DFT results

With PET-OMat (a learned potential that was trained on PBE), at its own relaxed structure and not DFT's, we obtain for NaCl-type LiH a volume of the unit cell (Z = 4) of 63.84 Å³.